Calculated properties

r2SCAN predicts that trigonal La2Ni4GaAl (P-3m1) has a bandwidth of hyperbolic dispersion of 0.00 eV and an average interband dielectric loss factor ε″ over the 800–2500 nm band of 27.
r2SCAN gives orthorhombic YPd7Cu5 (Imm2) a bandwidth of hyperbolic dispersion of 0.00 eV and an average interband dielectric loss factor ε″ over the 800–2500 nm band of 37.
r2SCAN gives tetragonal YIn2 (I4_1/amd) a bandwidth of hyperbolic dispersion of 0.00 eV and an average interband dielectric loss factor ε″ over the 800–2500 nm band of 48.
r2SCAN+rVV10 gives monoclinic C6H8FeN10O2S2 (C2/c) a bandwidth of hyperbolic dispersion of 0.47 eV and an average interband dielectric loss factor ε″ over the 800–2500 nm band of 0.16.